Simulation summary

compound & space group & case & functional & remark & result \\
\hline
Hf$_{5}$Si$_{3}$ contact to Si(110), with Ba segregation & - & - & r2SCAN with HSE06 band edges & this method failed its lab check & n-type SBH 0.35 eV; p-type SBH 0.77 eV \\
ZnO$_{3}$H$_{4}$ & P31c & - & a learned potential, harmonic, on a structure that the potential relaxed and DFT didn't & - & frequency of the softest zone-centre optic mode with a machine-learning interatomic potential (negative when imaginary) 41 1/cm; highest Γ-point phonon frequency without LO-TO splitting (machine-learning potential) 3759 1/cm; lowest vibrational wavenumber among modes that double the unit cell (machine-learned force field, negative when imaginary) 26 1/cm; frequency of the most unstable phonon mode with a machine-learned interatomic potential (negative, or 0 if all modes are stable) 0 1/cm; highest phonon frequency from a machine-learned interatomic potential 3761 1/cm; ⟨ω$_{ph}$⟩ (ML potential) 1033 1/cm \\
TiTaWMo & F-43m & - & r²SCAN & - & average volume per atom 16 Å^3/atom \\
Ca3SeS2 & P-3m1 & electrons & r2SCAN + spin-orbit coupling & - & S (600 K, doping 1e+18 cm⁻³) -591 μV K⁻¹; S (600 K, doping 1e+19 cm⁻³) -394 μV K⁻¹; S (600 K, doping 1e+20 cm⁻³) -204 μV K⁻¹; S (600 K, doping 1e+21 cm⁻³) -65 μV K⁻¹ \\